orthorhombic MnIn2PuO8 (Cmmm) by r2SCAN meta-GGA => absolute local spin moment on Mn including SOC 2.49 μ_B, absolute local spin moment on Pu including SOC 2.02 μ_B, total spin mag. moment incl. SO coupling 4.90 μB per formula unit
monoclinic KOsOF4 (C2/m) by r2SCAN meta-GGA => absolute local spin moment on Os including SOC 1.02 μ_B
BaNiIrO6 (P312) by r2SCAN+U => absolute local spin moment on Ir including SOC 0.95 μ_B, absolute local spin moment on O including SOC 0.18 μ_B
monoclinic TlCoScCl6 (C2) by r2SCAN+U+rVV10 => absolute local spin moment on Co including SOC 2.67 μ_B
monoclinic Rb2Ac2NpS6 (C2/m) by r2SCAN+rVV10 => absolute local spin moment on Np including SOC 2.79 μ_B, total spin mag. moment incl. SO coupling 2.87 μB per formula unit
triclinic Np2I8Br (P1) by r2SCAN+rVV10 => absolute local spin moment on Np including SOC 2.99 μ_B, total spin mag. moment incl. SO coupling 0.92 μB per formula unit
monoclinic TlV2Cl8 (C2/m) by r2SCAN+U+rVV10 => absolute local spin moment on V including SOC 1.34 μ_B, total spin mag. moment incl. SO coupling 3.00 μB per formula unit
Na4Pt3RhO8 (C2/m) by r2SCAN meta-GGA => absolute local spin moment on Rh including SOC 0.37 μ_B
CuZnW2O8 (P1) by r2SCAN meta-GGA => absolute local spin moment on Cu including SOC 0.69 μ_B
cubic Hf2FeIr (Fm-3m) by r2SCAN meta-GGA => absolute local spin moment on Hf including SOC 0.21 μ_B, absolute local spin moment on Fe including SOC 1.77 μ_B, absolute local spin moment on Ir including SOC 0.15 μ_B, total spin mag. moment incl. SO coupling 1.02 μB per formula unit
monoclinic FeAu2InO6 (C2/c) by r2SCAN+U => absolute local spin moment on Fe including SOC 3.98 μ_B
hexagonal Mn4AuGaC2 (P-6m2) by r2SCAN meta-GGA => absolute local spin moment on C including SOC 0.29 μ_B
orthorhombic Ni5Pt6Ge (Immm) by r2SCAN meta-GGA => absolute local spin moment on Pt including SOC 0.27 μ_B, total spin mag. moment incl. SO coupling 5.74 μB per formula unit
monoclinic HfVSe4 (P2/m) by r2SCAN+rVV10 => absolute local spin moment on V including SOC 1.39 μ_B, total spin mag. moment incl. SO coupling 1.17 μB per formula unit
cubic La12Co6Sn (Im-3) by r2SCAN meta-GGA => absolute local spin moment on Co including SOC 0.90 μ_B, total spin mag. moment incl. SO coupling 0.63 μB per formula unit
rhombohedral PdPt2Cu (R-3m) by r2SCAN meta-GGA => absolute local spin moment on Pd including SOC 0.28 μ_B, total spin mag. moment incl. SO coupling 0.45 μB per formula unit
monoclinic PaTe2Br2 (C2/m) by r2SCAN+rVV10 => absolute local spin moment on Pa including SOC 0.58 μ_B
tetragonal LuNpO4 (P4/mmm) by r2SCAN meta-GGA => absolute local spin moment on Np including SOC 1.79 μ_B, total spin mag. moment incl. SO coupling 1.89 μB per formula unit
monoclinic LiTlCuF6 (C2/c) by r2SCAN+U => absolute local spin moment on Cu including SOC 0.81 μ_B
monoclinic RbAgPu2Br8 (P2/m) by r2SCAN+rVV10 => absolute local spin moment on Pu including SOC 4.62 μ_B
VS4At (P-1) by r2SCAN+rVV10 => absolute local spin moment on V including SOC 0.93 μ_B
rhombohedral Mn3SnCl8 (R-3m) by r2SCAN+U+rVV10 => absolute local spin moment on Mn including SOC 4.51 μ_B
monoclinic AgPtH2Cl8 (C2/m) by r2SCAN+rVV10 => absolute local spin moment on Ag including SOC 0.35 μ_B
Ag2Cu2TeO6 (C2/m) by r2SCAN meta-GGA => absolute local spin moment on Cu including SOC 0.65 μ_B
orthorhombic Fr2FeS2 (Ibam) by r2SCAN+rVV10 => absolute local spin moment on Fe including SOC 3.33 μ_B, total spin mag. moment incl. SO coupling 4.00 μB per formula unit
triclinic Mg2MnSbO6 (P1) by r2SCAN+U => absolute local spin moment on Mn including SOC 3.35 μ_B
monoclinic AgCrTeO6 (Cc) by r2SCAN meta-GGA => absolute local spin moment on Ag including SOC 0.39 μ_B, absolute local spin moment on Cr including SOC 1.59 μ_B
cubic Ba2MnPuO6 (Fm-3m) by r2SCAN+U => absolute local spin moment on Mn including SOC 3.86 μ_B, absolute local spin moment on Pu including SOC 2.42 μ_B, total spin mag. moment incl. SO coupling 6.86 μB per formula unit
TlCu(SO4)(OH) (P21/m) by r2SCAN+U+rVV10 => absolute local spin moment on Cu including SOC 0.74 μ_B, total spin mag. moment incl. SO coupling 1.00 μB per formula unit
Ba3SrRe2O9 (P63/m) by r2SCAN meta-GGA => absolute local spin moment on Re including SOC 0.34 μ_B
rhombohedral Na3MnPu3S8 (R-3m) by r2SCAN meta-GGA => absolute local spin moment on Mn including SOC 4.00 μ_B, absolute local spin moment on Pu including SOC 4.29 μ_B, total spin mag. moment incl. SO coupling 17.55 μB per formula unit
orthorhombic HfMnGe (Pnma) by r2SCAN meta-GGA => absolute local spin moment on Mn including SOC 3.31 μ_B